Computed values

When ditin trioxide (Sn2O3) in R-3, No. 148 is calculated with full matrix elements in PBEsol, on HSE06's bands, the hole mobility calculated with full matrix elements is 63 cm²/Vs.